Simulation summary

[HSE06] K3CeV2O8 (No. 164): maximum absolute site-projected moment within Ce spheres = 0.94 μB
[r2SCAN] Cd2ZnSe2S (No. 36): volumetric mass density = 5.23 g/cm^3, decomposition energy ΔE_d (compound minus competing phases) = 24 meV atom⁻¹, cohesive energy per atom = 2.75 eV/atom
[r2SCAN] Sc4Sn2CN (P-3m1): ħω_p (intraband, unscreened) = 4.26 eV, minimum unscreened plasma energy over polarizations = 1.27 eV, lowest bulk plasmon energy = 6.66 eV, plasmonic quality factor −ε_1/ε_2 at 633 nm = 0.08, solar absorptance α_s (opaque) = 46 %, luminous transmittance T_lum for a 10 nm thin film = 32 %
[PET-OMat-S (machine-learned potential)] MgZr3Cu2NiAl2 (No. 38): arithmetic mean of the Voigt and Reuss shear moduli = 41.61 GPa, polycrystalline Young's modulus (Hill) = 110.8 GPa, Voigt-Reuss-Hill Poisson ratio ν_VRH = 0.331, longitudinal sound speed in the polycrystalline material = 5.299 km s⁻¹, v_t (polycrystal) = 2.666 km s⁻¹, Debye temperature from elastic wave velocities = 346.5 K
[r2SCAN] YMgPt2Zn2 (No. 164): average QTAIM charge of Y = 1.83 e, average QTAIM charge of Mg = 1.60 e, average QTAIM charge of Pt = -1.79 e, average QTAIM charge of Zn = 0.07 e
[r2SCAN] KH2PO4 (Fdd2): elastic shear modulus = 16.7 GPa, E = 41.9 GPa, negative ratio of transverse to axial strain = 0.26, volumetric mass density = 2.33 g/cm^3, bulk modulus = 28.8 GPa, elastic anisotropy (universal index) = 2.4 [expt.: KH2PO4 (I-42d): Poisson's ratio 0.23 (single crystal), density 2.34 g/cm³ (single crystal, 293 K); KH2PO4 (tetragonal, I-42d): bulk modulus 26.7 GPa (single crystal, 293 K, Reuss value from single-crystal elastic constants)]
[HSE06] In4SeS3 (Pmn21): electronic contribution to the dielectric constant = 6.26, n = 2.50, optical anisotropy Δn = 0.104, optical reflectivity at photon energies below E_g = 0.184, electronic part of the polarisability (α_el) = 36.7 Å³ per formula unit
[r2SCAN+rVV10] C8H8Br2 (P21/c): zz component of the Br electric-field-gradient tensor in its principal axis system = 73.3 ×10²¹ V/m², asymmetry parameter η of the Br EFG tensor = 0.12, Br quadrupolar coupling magnitude = 547 MHz, highest pure quadrupole resonance frequency of bromine = 274 MHz
[HSE06] Cd2Zn4S2Te3Se (No. 8): energy relative to the composition-weighted average of CdZn2STe2 and CdZn2SSe2 in their P3m1 forms = 5.264 meV atom⁻¹
[PET-OMAD-S (machine-learned potential)] zincite (ZnO), (10-10) in-plane biaxial strain of -3%: strain energy E_s = 11.72 meV atom⁻¹, mean in-plane stress σ_∥ (positive = tensile) = -5.182 GPa
[r2SCAN+U] CrSnVO6 (No. 102): root mean square atomic displacement (O, ∥ c, 298 K) = 0.065 Å, 298 K rms displacement ⟨u_⊥c²⟩^(1/2) of oxygen atoms = 0.074 Å
[r2SCAN] AgPdTe (No. 216): 5p orbital population per Te atom (occupied states) = 4.3, tellurium 5p band centre (filled states only, Fermi level at zero) = -3.70 eV